| Crystal | System | Theory | Remark | Result |
|---|---|---|---|---|
| α-tellurium(IV) oxide | Te self-interstitial | DD-RSH-CAM | From another starting structure this defect rearranged the whole cell, so a lower form exists, its energies are upper limits, and its levels may be wrong | transition level (4+/2+) above E<sub>v</sub> 2.30 eV; transition level (4+/2+) below E<sub>c</sub> 2.60 eV; transition level (2+/0) above E<sub>v</sub> 3.36 eV; transition level (2+/0) below E<sub>c</sub> 1.55 eV; transition level (0/2-) above E<sub>v</sub> 3.62 eV; transition level (0/2-) below E<sub>c</sub> 1.29 eV |
| amorphous O0.5714In0.1429Ga0.1429Zn0.1429 | Re substitutional on Ga (Re_Ga), mean over sites | DFT-HSE06 | this method failed its lab check; a learned potential made the glass | triple donor level (3+/2+) above E<sub>v</sub> 1.77 eV; triple donor level (3+/2+) below E<sub>c</sub> 0.92 eV; double donor level (2+/+) above E<sub>v</sub> 2.52 eV; double donor level (2+/+) below E<sub>c</sub> 0.17 eV; transition level (2+/0) above E<sub>v</sub> 2.77 eV; transition level (2+/0) below E<sub>c</sub> -0.10 eV |